Calculated properties

compound  space group  theory  remark  net magnetisation [μB per formula unit]
Pt$_{6}$IrMn  I4/mmm, No. 139  HSEsol  -  0.00
IrMnSi  P$\bar{6}$2m, No. 189  r²SCAN  -  3.95
PtNiRh$_{6}$  Cmmm, No. 65  r²SCAN  another spin order may be lower  2.44
MnFeNi2  P4/mmm  RPBE  -  0.00
SnO$_{2}$  Pbca, No. 61  r²SCAN  -  0.00
Zn47Cr15Zr2N64  Cm  r²SCAN  -  0.00
CuO  P4$_{2}$/m, No. 84  r2SCAN+U  -  0.00
β-VO$_{5}$S  -  r2SCAN+U  -  0.00
Y3As2S  Immm  r2SCAN+rVV10  -  0.00
Cu$_{2}$SeO$_{6}$  P$\bar{1}$, No. 2  r2SCAN+rVV10  -  0.00
TlCsSeS$_{2}$  Cc, No. 9  r2SCAN+rVV10  -  0.00
KGdS2  R-3m  r²SCAN  the magnetic order is undecided  0.00
VInNAs  P3m1, No. 156  r²SCAN  another spin order may be lower  1.17
Ni$_{4}$FeZr  F$\bar{4}$3m, No. 216  r²SCAN  -  4.18
Fe5Ni2  C2/m  r²SCAN  -  15.70
EuLi$_{2}$GeS$_{4}$  I$\bar{4}$2m, No. 121  GGA-PBEsol  other calculations of this phase find no net moment  7.00
CsCl-type CuTi  -  GGA-PBE  -  0.91
half-Heusler PtYSb  -  HSE  -  0.00
CrCoSm$_{2}$O$_{6}$  P2$_{1}$/m, No. 11  r²SCAN  4f moments left out  0.00
Cd$_{4}$Pd$_{2}$MgCa$_{2}$Na  P4/mbm, No. 127  r²SCAN  -  0.00
Bi$_{4}$Ba$_{6}$O  P4/mnc, No. 128  r2SCAN+rVV10  -  0.00
VTlF$_{6}$  R$\bar{3}$, No. 148  r²SCAN  -  0.00
rock-salt EuO  -  LDA  -  6.90
AlCa$_{3}$N  Pm$\bar{3}$m, No. 221  r²SCAN  -  0.00